{"compound": "cubic CsMnI3 (cesium manganese triiodide)", "space_group": "No. 221", "method": "r²SCAN", "unit cell volume [Å³]": 197.6, "number of formula units Z": 1, "volume per atom [Å³]": 39.52}
{"compound": "LaRh2Si2", "space_group": "I4/mmm", "method": "HSE", "unit cell volume (Z = 2) [Å³]": 173.9}